formula; space group; functional; result
RhRb3F6; C2/m; r2SCAN + SOC; "valence split off energy 0.24 eV; valence spin splitting 0.00 meV; valence spin splitting coefficient α 0.00 eV Å; conduction spin splitting 0.00 meV; conduction spin splitting coefficient α 0.00 eV Å"
Ag3SbS4; I-42m; r2SCAN + SOC; "valence split off energy 0.071 eV; valence spin splitting 0.00 meV; conduction spin splitting 0.00 meV"